Simulation summary

With TASK, we obtain for TaAuO3 in R3c a calculated TASK lowest direct band gap minus fundamental band gap of 0.41 eV.
With TASK, we obtain for AlScBr4Cl2 in C2 a calculated TASK lowest direct band gap minus fundamental band gap of 0.07 eV.